DFT results

HSEsol predicts that La3As2Sb [P-3m1] has a volume of the conventional unit cell (6 atoms) of 182.5 Å³.
LDA gives CuAl [R-3m] a volume of the unit cell (hexagonal axes, 6 atoms) of 76.23 Å³ and a volume per atom of 12.71 Å³.
PBEsol predicts that hexagonal ScCuIn [P63/mmc] has a volume of the unit cell of 108.9 Å³, a number of formula units Z of 2 and a volume per atom of 18.15 Å³.
LDA predicts that cubic MnCo2Sn [Fm-3m] has a unit cell volume of 199.8 Å³ and a number of atoms in the cell of 16.
r²SCAN gives orthorhombic TiCu6Zn6 [Immm] a unit cell volume (Z = 2) of 344.2 Å³.
r²SCAN predicts that tetragonal LaYNb2O8 [I-4] has a unit cell volume of 318.0 Å³ and a number of atoms in the cell of 24.
PBEsol gives orthorhombic Rb2CdGe [Cmcm] a unit cell volume (16 atoms) of 577.2 Å³.
rev-vdW-DF2 gives MoSSe [P63mc] a conventional cell volume of 116.7 Å³ and a number of atoms in the cell of 6.